Calculated properties

Task: estimate the SOGGA result for WMo₃Sb₆ (Cm, No. 8).
Answer: unit cell volume 407.4 Å³ and number of formula units Z 2

Task: estimate the HSE result for W₂Sr₃O₉ (C2/c, No. 15).
Answer: unit cell volume 726.9 Å³, number of formula units Z 4 and volume per atom 12.98 Å³

Task: estimate the GGA-PBEsol result for InFeMn₂ (F4̄3m, No. 216) (remark: not the ground state).
Answer: unit cell volume (Z = 4) 217.0 Å³

Q: What does revTPSS give for reedmergnerite (NaSi₃BO₈)?
A: The unit cell volume (Z = 2) is 302.6 Å³.

Task: estimate the mBEEF result for Cs4Mg2SnSi (Amm2).
Answer: unit cell volume 742.4 Å³, number of formula units Z 2 and volume per atom 46.40 Å³

Task: estimate the r2SCAN+D3(BJ) result for AlBP₂ (P4̄m2, No. 115).
Answer: unit cell volume (4 atoms) 62.55 Å³ and volume per atom 15.64 Å³

Q: What does r2SCAN+rVV10 give for In4SeS3 (R3m)?
A: The unit cell volume (hexagonal axes) is 650.4 Å³, the number of atoms in the cell is 24 and the volume per atom is 27.10 Å³.

Task: estimate the r²SCAN result for ZnCs₄P₂ (R3̄m, No. 166).
Answer: unit cell volume (hexagonal axes) 907.0 Å³ and number of atoms in the cell 21

Task: estimate the GGA-PBEsol result for Ti₄AlC₂Bi (P6̄m2, No. 187).
Answer: unit cell volume 116.6 Å³, number of atoms in the cell 8 and volume per atom 14.58 Å³

Q: What does PET-OMAD-S (machine-learned potential) give for Rh4As4TeSe3 (R3)?
A: The unit cell volume (hexagonal axes) is 644.5 Å³ and the number of atoms in the cell is 36.

Q: What does r²SCAN give for TiWO5 (C2)?
A: The unit cell volume is 314.6 Å³ and the number of atoms in the cell is 28.

Q: What does r²SCAN give for Au₆SiBi₂ (Fm3̄m, No. 225)?
A: The unit cell volume is 740.2 Å³ and the number of atoms in the cell is 36.